Formula, Symmetry, Method, Result
Ni3Nb7O20 (nickel niobium oxide), "P-1, triclinic", r2SCAN meta-GGA, unit-cell volume (30 atoms) 342.3 Å³
Zr3Ga, Pm-3m, r2SCAN meta-GGA, unit-cell volume 81.95 Å³; number of formula units Z 1
Pt2Al3 intermetallic, "P-3m1, trigonal", DFT (PBE), unit-cell volume 81.50 Å³; number of formula units Z 1
Bi2SnS5 (bismuth tin sulfide), "P21/m, monoclinic", r²SCAN+rVV10, unit-cell volume 808.3 Å³; number of formula units Z 4
A15 Mo3Ga, Pm-3n, DFT-LDA, unit-cell volume 115.9 Å³; number of atoms in the cell 8
Cr3B4 (chromium boride), "Immm, orthorhombic", optB86b-vdW, unit-cell volume 110.9 Å³; number of formula units Z 2
TiS (titanium(II) sulfide), "P63/mmc, hexagonal", HSEsol, unit-cell volume 56.19 Å³; number of formula units Z 2
CoSe (cobalt(II) selenide), "P63/mmc, hexagonal", DFT (PBE), unit-cell volume (4 atoms) 58.74 Å³
α-aluminium hydride, -, DFT (PBE), "unit-cell volume (hexagonal axes, Z = 6) 205.2 Å³"
Pd2AuCu intermetallic, "P4/mmm, tetragonal", r2SCAN meta-GGA, unit-cell volume (Z = 1) 58.81 Å³
CdS (cadmium(II) sulfide), "Cmc21, orthorhombic", DFT (PBE), unit-cell volume 207.2 Å³; number of atoms in the cell 8
MoReCl7 (molybdenum rhenium chloride), "Cmc21, orthorhombic", r²SCAN+U+rVV10, unit-cell volume (36 atoms) 995.0 Å³; volume per atom 27.64 Å³